Ga5Ac3PbO14 (P321, no. 150) was studied in r²SCAN, where its average Pb vibrational frequency ωav equals 142 cm⁻¹, its average Ga vibrational frequency ωav equals 249 cm⁻¹, its average Ac vibrational frequency ωav equals 96 cm⁻¹ and its average O vibrational frequency ωav equals 421 cm⁻¹.

Al10MgO16 (R3m, no. 160) was studied in r²SCAN, where its average Mg vibrational frequency ωav equals 381 cm⁻¹, its average Al vibrational frequency ωav equals 444 cm⁻¹ and its average O vibrational frequency ωav equals 530 cm⁻¹.